Computed values

[r2SCAN meta-GGA] Au2Na6Pd (space group R-3m): electronic density of states at the Fermi level N(EF) = 0.33 per eV per atom
[r2SCAN meta-GGA] Cu8Ge2Zn (space group Immm): electronic density of states at the Fermi level N(EF) = 0.29 per eV per atom
[r2SCAN meta-GGA] Ag3As2Se4 (space group C2/c): electronic density of states at the Fermi level N(EF) = 0.28 per eV per atom
[r2SCAN meta-GGA] Ga5Ir3 (space group P-4n2): electronic density of states at the Fermi level N(EF) = 0.067 per eV per atom
[r2SCAN meta-GGA] Ga5U3 (space group Cmcm): electronic density of states at the Fermi level N(EF) = 0.67 per eV per atom
[r2SCAN meta-GGA] Co3Rh3V2 (space group Pmmm): electronic density of states at the Fermi level N(EF) = 0.63 per eV per atom
[r2SCAN meta-GGA] Pt3Zn (space group Cmmm): electronic density of states at the Fermi level N(EF) = 0.71 per eV per atom
[r²SCAN+rVV10] Ag5AuTe6 (space group P-1): electronic density of states at the Fermi level N(EF) = 0.34 per eV per atom
[r2SCAN meta-GGA] La3Pd4Zn4 (space group C2/m): electronic density of states at the Fermi level N(EF) = 0.60 per eV per atom
[r2SCAN meta-GGA] Sr3Rh4Sb4 (space group Immm): electronic density of states at the Fermi level N(EF) = 0.57 per eV per atom
[r2SCAN meta-GGA] AgCoInLa2 (space group P4/mmm): electronic density of states at the Fermi level N(EF) = 0.82 per eV per atom
[r2SCAN meta-GGA] Ni4Sb3SnSr2 (space group P-4m2): electronic density of states at the Fermi level N(EF) = 0.54 per eV per atom